DFT results

compound & symmetry & system & theory & energy of cleavage [J/m^2] \\
\hline
W2Se3S & Cm, #8 & 2D sheet, 2 layers & PBE+D3(BJ) & 0.58 \\